Simulation summary

BaPtCd2 in Cmcm was studied in DFT (r2SCAN), where its mass per unit volume equals 8.85 g/cm3, its decomposition energy (negative if stable) equals -21 meV/atom, its crystal binding energy relative to isolated atoms equals 3.06 eV/atom and its N(E_F) equals 0.48 per eV per atom.

Within DFT (r2SCAN), Sc3CoNi2Sb3 in P3m1 is found to have a mass per unit volume of 6.68 g/cm3, a decomposition energy (negative if stable) of 42 meV/atom, a crystal binding energy relative to isolated atoms of 4.61 eV/atom and a N(E_F) of 0.54 per eV per atom.

NaCdAs in Pnma was studied in DFT-PBE, where its mass per unit volume equals 4.97 g/cm3, its decomposition energy (negative if stable) equals -86 meV/atom, its crystal binding energy relative to isolated atoms equals 1.99 eV/atom and its N(E_F) equals 0.00 per eV per atom.

K6Ni5F24 in R-3m was studied in r2SCAN+U, where its mass per unit volume equals 3.36 g/cm3 and its decomposition energy (negative if stable) equals 76 meV/atom.